First-principles data

Calculations on O substituting for Se in α-GeSe in Pnma (1 in 16) with mBEEF (remark: doubtful: it includes the strain energy of another functional's geometry) yield an energy of substitution of -1.6 eV.
With r²SCAN, we obtain for the point defect Sn_Ga (4-fold site) in La₂Au₄AgGa₃ in C222 (1/9 substitution) an energy of substitution of -0.2 eV.
With r²SCAN, we obtain for the point defect Sb_Te (site 3 of 3) in Pb₅CdSe₃Te₃ in P3m1 (1/12 substitution) an energy of substitution of 1.6 eV.
With PBEsol, we obtain for the point defect Tl_Sn in Nb₂FePtSn₂ in Fdd2 (1/8 substitution) (remark: doubtful) an energy of substitution of 1.8 eV.
With r²SCAN+SOC, we obtain for the point defect Ca_Sr in Sr₂PtNSb in P4/mmm (1/12 substitution) an energy of substitution of 0.2 eV.
Calculations on S substituting for P in Mg2Si2PAs3 in C2 (1 in 4) with r²SCAN-L (remark: doubtful: it includes the strain energy of another functional's geometry) yield an energy of substitution of 0.4 eV.
Calculations on the point defect Zr_Y in Y₂Au₃Ga₄Al in C222 (1/6 substitution) with PET-MAD-S 1.6 (machine-learned potential) yield an energy of substitution of 1.4 eV.
Calculations on Li substituting for Ta in Ta2GaC MAX phase in P63/mmc (1 in 16) with PET-MAD-S 1.6 (machine-learned potential) yield an energy of substitution of 1.1 eV.
With SevenNet-0 (machine-learned potential), we obtain for the point defect As_Hg in stannite Cu₂HgGeS₄ in I4̄2m (1/4 substitution) an energy of substitution of 1.0 eV.
With r²SCAN, we obtain for Mg substituting for Mn in Mn2Fe2Co in I4/mmm (1 in 10) (remark: doubtful) an energy of substitution of -1.0 eV.
Calculations on the point defect Ga_Cd (site 1 of 5) in Cd₅ZnS₅Te in P3m1 (1/20 substitution) with PBEsol yield an energy of substitution of 0.8 eV.
With PBEsol, we obtain for the point defect S_Se in Sc₄Sb₃Se in Pmm2 (1/4 substitution) an energy of substitution of -0.2 eV.
With r²SCAN+rVV10, we obtain for Bi substituting for Te (next to 3 Mn and 1 Pd) in MnPdTe2 in R3m (1 in 14) an energy of substitution of 1.1 eV.
With PET-OMat-S (machine-learned potential), we obtain for the point defect Au_Mg (13-fold site) in Mg₆CoSn₂ in P6̄2m (1/18 substitution) an energy of substitution of -0.4 eV.
With SevenNet-0 (machine-learned potential), we obtain for the point defect Sb_Bi in eulytine (Bi₄Si₃O₁₂) (1/8 substitution) an energy of substitution of 0.0 eV.
Calculations on the point defect B_C in Ti₃AuC in Pm3̄m (1/8 substitution) with AM05 (remark: doubtful: it includes the strain energy of another functional's geometry) yield an energy of substitution of 1.5 eV.
With r²SCAN, we obtain for Pt substituting for Ni in Ni3N in P6322 (1 in 18) an energy of substitution of 0.9 eV.
Calculations on the point defect Li_Sn in Sn₂TiO₄ in P4₂/mbc (1/8 substitution) with HSE06 (remark: doubtful: it includes the strain energy of another functional's geometry) yield an energy of substitution of -0.9 eV.
Calculations on the point defect Hf_Zr in Y₄ZrSi₃ in P3̄1m (1/4 substitution) with LDA (remark: doubtful: it includes the strain energy of another functional's geometry) yield an energy of substitution of 0.2 eV.
Calculations on the point defect Se_P (site 2 of 5) in B₆P₅As in Cm (1/10 substitution) with PET-MAD-S 1.6 (machine-learned potential) yield an energy of substitution of 1.1 eV.
Calculations on the point defect S_Sb (site 1 of 6) in In₃Ga₄AsSb₆ in Cm (1/18 substitution) with PET-OMat-S (machine-learned potential) yield an energy of substitution of -0.7 eV.
With r²SCAN, we obtain for the point defect S_C in Ti₃AlC in R3̄m (1/7 substitution) an energy of substitution of 0.9 eV.
Calculations on the point defect Sb_Te (next to 1 Ti and 2 Zr) in HfZr₂TiTe₈ in P2/m (1/16 substitution) with optB88-vdW (remark: doubtful: it includes the strain energy of another functional's geometry) yield an energy of substitution of 1.2 eV.
Calculations on the point defect Ge_Sn (site 2 of 2) in SnSi₃ in P3m1 (1/8 substitution) with r²SCAN+SOC yield an energy of substitution of -0.4 eV.
Calculations on Be substituting for Al in ZnAl2O4 spinel in Fd-3m (1 in 8) with SevenNet-0 (machine-learned potential) yield an energy of substitution of 3.9 eV.
With PET-OMat-S (machine-learned potential), we obtain for the point defect Na_Rb (9-fold site) in RbBr₄ in P1 (1/6 substitution) an energy of substitution of 0.8 eV.
Calculations on the point defect Ir_Ta (3-fold site) in Ba₅Ta₄O₁₅ in P3̄m1 (1/4 substitution) with HSE06 (remark: doubtful: it includes the strain energy of another functional's geometry) yield an energy of substitution of 9.1 eV.
Calculations on P substituting for Te (site 1 of 5) in Cd5ZnSeTe5 in Cm (1 in 15) with r²SCAN+D3(BJ)-ATM yield an energy of substitution of 1.5 eV.
Calculations on the point defect Pt_Cu in CoAu₂CuSn₄ in P2/m (1/4 substitution) with vdW-DF (remark: doubtful: it includes the strain energy of another functional's geometry) yield an energy of substitution of -1.0 eV.
With rev-vdW-DF2, we obtain for the point defect Si_As in Ga₃AlP₂As₂ in Amm2 (1/8 substitution) (remark: doubtful: it includes the strain energy of another functional's geometry) an energy of substitution of 1.5 eV.
With PBEsol, we obtain for Y substituting for Nb (7-fold site) in Nb5Te4 in I4/m (1 in 15) an energy of substitution of -1.0 eV.
Calculations on B substituting for C in Ti2CSb in R-3m (1 in 7) with PET-OMAD-S (machine-learned potential) yield an energy of substitution of 0.9 eV.